[WC] NiCu in P3m1, at 8 GPa: net moment = 0.19 μB/atom
[r²SCAN] spinel cadmium indate in Fd-3m, #227: net moment = 0.00 μB/atom
[r2SCAN+U] triuranium octaoxide in Cmcm, #63: net moment = 0.00 μB/atom
[r²SCAN] AcFe3 in P21/m, #11: net moment = 0.00 μB/atom
[r2SCAN+rVV10] Bi4Te3S3 in R3m: net moment = 0.00 μB/atom
[PBEsol+U] cubic LaFeO3 in Pm-3m: net moment = 0.99 μB/atom; vs observed: LaFeO3 (orthorhombic perovskite, Pnma): saturation moment per atom = 0.0088 μB (single crystal, in a saturating field, weak ferromagnetic moment of canted antiferromagnet)
[GGA-PBEsol] CoPd4Zn in P4/mmm, #123: net moment = 0.45 μB/atom
[AM05] CrV2ZnN in P4/mmm, #123, lattice fixed to that of CrFe2ZnN: net moment = 0.00 μB/atom